[DFT (PBEsol)] ordered Ga₀.₂Al₀.₈As (100) surface (I4̄m2), 4.0 Å slab: surface ionization energy = 5.58 eV
[PBEsol+U] AgRhF6 (P21/c): electronic part of the relative permittivity (εel) = 6.15, ionic dielectric constant = 2.83, refractive index (RI) = 2.48, birefringence Δn = 0.970, electronic zero-frequency reflectivity R(0) = 0.181, electronic contribution to the polarizability = 16.9 Å³ per formula unit
[r2SCAN+rVV10] cubic Al(110) grown on monoclinic CaGa₄O₇(110) (remark: this method failed a lab check: work of separation): work of separation W_sep = 1.87 J m⁻²
[r2SCAN meta-GGA] Mn4NiGa5 (P4/mmm), on the lattice of Mn4NiAl5: R at 589 nm = 49.20 %, refractive index at 589 nm = 3.041, 589 nm extinction coefficient = 2.760, refractive index at 193 nm = 1.956, 193 nm extinction coefficient = 2.767
[DFT-LDA] Fe₃InCd₂ (P4/mmm) (remark: without LO-TO splitting): ω_max(Γ) = 240 cm^-1
[r2SCAN with HSE06 band edges] ordered Hf₀.₅Zr₀.₅O₂ (P2₁), substitutional Y impurity at the Hf site, in the growth environment that most promotes this defect: defect formation enthalpy with the Fermi energy at midgap = -0.11 eV
[r2SCAN meta-GGA] LaNi2Sn (Pnma): L* (CIELAB colour) = 78, colour parameter a* = 1, yellowness (b*) = 5, C*ab = 5
[r2SCAN meta-GGA] Mg₁₁Co₂ (I4̄3m): avg. Bader vol. (Mg) = 10.7 Å^3, avg. Bader vol. (Co) = 67.4 Å^3
[HSE06 hybrid DFT] wurtzite AlN (P63mc), Al vacancy (remark: v_Al can rearrange into a lower defect): (+/0) defect level above the top of the valence band = 1.01 eV, (+/0) defect level below the bottom of the conduction band = 4.59 eV, (0/-) defect level above the top of the valence band = 2.03 eV, (0/-) defect level below the bottom of the conduction band = 3.57 eV, (-/2-) defect level above the top of the valence band = 2.40 eV, (-/2-) defect level below the bottom of the conduction band = 3.20 eV
[r2SCAN+rVV10] BiSb₇Te₁₂ (C2/m): ρ_calc = 6.50 g/cm³, energy above the convex hull of competing phases = -3 meV per atom, cohesive energy per atom = 2.76 eV atom⁻¹
[HSE06 hybrid DFT] MnUF₆·3H₂O (C2/c): computed lowest direct bandgap = 3.55 eV
[r2SCAN meta-GGA] FeRu₂ (Cmcm): max. atomic moment = 2.84 μ_B, E(lowest non-FM order) − E(FM) = -245 meV per magnetic atom
[r2SCAN meta-GGA] SmAuSb₂ (P4/nmm): bulk resistivity at room temperature = 28.0 μΩ cm
[r2SCAN with HSE06 band edges] Ru3Al2Si3 (P-1), interstitial Ru: zero-phonon line energy E_ZPL for capture of a hole by the defect with charge -1 = 0.35 eV, Franck–Condon shift for hole capture at charge -1 = 0.11 eV, emission maximum assuming radiative hole capture by a center of charge -1 = 0.23 eV, 300 K emission peak width (FWHM) for capture of a VBM hole by the -1 charge state = 0.18 eV
[r2SCAN+U] CsVF5 (C2/c): energy separation to the next valence band of the same spin = 0.00 eV, E_VBM − E_VBM(opposite spin) = 2.28 eV
[r2SCAN meta-GGA] Ti₂In₅ (P4/mbm), Mn at infinite dilution (remark: it replaces Ti; with a chemical potential of -0.88 eV for the replaced atom): impurity solution energy relative to its pure element = -0.03 eV